Mg9Si5 (space group P63/m)
functional: r2SCAN + SOC
remark: The undoped crystal's own electrons and holes change the coefficient by 10 μV/K or more up to 10¹⁹ per cm³ at 300 K, up to 10¹⁹ at 600 K and up to 10²⁰ at 900 K, and the second set's often at heavier doping and lower temperature too. Those values, of which some even have their sign reversed, hang on the gap, and on giving electrons and holes the same relaxation time. r2SCAN usually makes a gap too narrow. HSE06 gives these bands a gap of 0.17 eV
undoped electrical conductivity over relaxation time along the a axis at 300 K: 0.39 ×10¹⁸ per Ω m s
undoped electrical conductivity over relaxation time along the a axis at 600 K: 1.9 ×10¹⁸ per Ω m s
undoped electrical conductivity over relaxation time along the a axis at 900 K: 4.3 ×10¹⁸ per Ω m s
ratio of c-axis electrical conductivity to relaxation time at 300 K without doping: 0.95 ×10¹⁸ per Ω m s
ratio of c-axis electrical conductivity to relaxation time at 600 K without doping: 5.2 ×10¹⁸ per Ω m s
ratio of c-axis electrical conductivity to relaxation time at 900 K without doping: 13 ×10¹⁸ per Ω m s

CoBa3O6 (space group C2/m, no. 12)
functional: PBEsol+SOC
mean density of states in a window of roughly ±0.2 eV centred on E_F: 0.679 states/eV per atom
largest single-site spin moment (m_max): 1.507 μB
largest orbital moment magnitude on any atom: 0.033 μB

Pt2La2Ca (space group P4/mbm, no. 127)
functional: r²SCAN
avg. Im ε_inter for λ from 800 to 2500 nm: 38

Co2GeAs (space group P-6m2, no. 187)
functional: r²SCAN
shear elastic modulus: 56 GPa
E-modulus: 149 GPa

hexagonal MoTe2(0001) covered by MgAl2Se4(0001)
functional: r2SCAN+rVV10
ideal work of separation: 0.23 J m-2
shortest interatomic distance across the interface: 3.76 angstrom
interfacial dipole energy: -0.05 eV

CoNb2O6 (cobalt niobate) (space group C2/m, no. 12)
functional: r2SCAN+U
n(Co 3d) per atom summed over filled states: 7.1
occupied Co 3d band center relative to the valence band maximum: -2.47 eV
n(Nb 4d) per atom summed over filled states: 2.5
occupied Nb 4d band center relative to the valence band maximum: -4.62 eV
n(O 2p) per atom summed over filled states: 4.9
occupied O 2p band center relative to the valence band maximum: -3.35 eV

VTiAs2 (space group P-3m1, no. 164)
functional: r²SCAN
ΔE_f: -0.9 eV atom⁻¹

1T-zirconium diselenide (space group P-3m1, no. 164), mobile electrons
functional: HSE06 + SOC
thermopower S with 1e+18 carriers/cm³ at 300 K: -562 μV K⁻¹
thermopower S with 1e+19 carriers/cm³ at 300 K: -365 μV K⁻¹
thermopower S with 1e+20 carriers/cm³ at 300 K: -182 μV K⁻¹
thermopower S with 1e+21 carriers/cm³ at 300 K: -69 μV K⁻¹

Mg3V2O8 (magnesium orthovanadate) (space group Cmce, no. 64), Ag at the Mg position (site 2 of 2), 1 in every 6 substituted
functional: r2SCAN+D3(BJ)
total magnetization of the cell: 1 μB
largest single-site spin moment (m_max): 0.472 μB

InLa3O6 (space group R-3, no. 148)
functional: derived from the RPA on the volume (on r2SCAN's orbitals)
ρ_RPA: 6.18 g/cm3

Ag2GaSn (space group P21/m)
functional: r²SCAN
minimum silver–gallium bond distance d_min: 2.69 angstrom
minimum silver–tin bond distance d_min: 2.89 angstrom

AgPd6Pt (space group Fm-3m, no. 225), in the PtPd6Cu lattice
functional: r²SCAN
mean density of states in a window of roughly ±0.2 eV centred on E_F: 1.360 states/eV per atom